DFT results

| Crystal | Symmetry | Theory | Remark | Result |
|---|---|---|---|---|
| Hg3(BF4)2F4 | P63 | HSE06+D3 | - | unit cell volume (Z = 2) 464.4 Å³ |
| BaSrPt2P2 | P-3m1, #164 | r2SCAN+rVV10 | - | unit cell volume 136.7 Å³; number of atoms in the cell 6 |
| KInO2 | R-3m, #166 | optB86b-vdW | - | unit cell volume (hexagonal axes, Z = 3) 175.0 Å³; volume per atom 14.58 Å³ |
| WNb2S4Se2 | P3m1 | GFN1-xTB (tight binding) | doubtful: it relaxed to a cell whose proportions differ from the given one's by over 8% | unit cell volume (9 atoms) 156.8 Å³ |
| Sn3SiGe4 | Amm2, #38 | PBE | - | unit cell volume (16 atoms) 448.7 Å³; volume per atom 28.05 Å³ |
| MnNi4Ge6 | I-42m | GAM | doubtful: it relaxed to a cell whose proportions differ from the given one's by over 8% | unit cell volume (Z = 2) 337.9 Å³ |
| Co2NiSi6 | P-3m1, #164 | SevenNet-0 (machine-learned potential) | - | unit cell volume 117.1 Å³; number of atoms in the cell 9 |
| WSe3 | Pm-3m, #221 | PBE | - | unit cell volume (Z = 1) 120.7 Å³ |
| KCrSSe | R3m, #160 | PET-OMat-S (machine-learned potential) | - | unit cell volume (hexagonal axes) 267.1 Å³; number of formula units Z 3 |
| Na3ScPu2Te6 | C2/m, #12 | r2SCAN+rVV10 | - | unit cell volume (24 atoms) 746.9 Å³; volume per atom 31.12 Å³ |
| LiPO2 | R-3m, #166 | MACE-MPA-0 (machine-learned potential) | - | unit cell volume (hexagonal axes) 116.3 Å³; number of formula units Z 3 |
| InGa4PBi4 | R3m, #160 | HSE06 | - | unit cell volume (hexagonal axes) 924.6 Å³; number of atoms in the cell 30 |
| Na5Al3F14 | P4/mnc | HSEsol | - | unit cell volume (Z = 2) 499.4 Å³ |
| AgHg2GaSe4 | I-42m, #121 | HSE06 | - | unit cell volume 436.0 Å³; number of formula units Z 2; volume per atom 27.25 Å³ |
| La2Ni4P3 | I-4m2 | r²SCAN | - | unit cell volume 293.8 Å³; number of atoms in the cell 18; volume per atom 16.32 Å³ |
| Ca2Ni5Zn5 | Cmmm | r²SCAN | - | unit cell volume (Z = 2) 358.6 Å³; volume per atom 14.94 Å³ |